DFT results

When tetragonal ZnRu2V (P4/mmm, tetragonal) (at p = 16 GPa) is calculated with PBEsol, the lowest optical phonon at the zone centre (negative if imaginary) is 98.65 cm⁻¹.
We ran MACE-MPA-0 (machine-learned potential) on cubic ordered Mg0.5Zn0.5Lu (Fm-3m, cubic) and found that its lowest optical phonon at the zone centre (negative if imaginary) is 72.51 cm⁻¹.
When tetragonal YbCs2Cl4 (I4/mmm, tetragonal) is calculated with HSE06, the lowest optical phonon at the zone centre (negative if imaginary) is 31.29 cm⁻¹.
When tetragonal Sn2BeMgP4 (I-4, tetragonal) is calculated with PBEsol, the lowest optical phonon at the zone centre (negative if imaginary) is 86.44 cm⁻¹.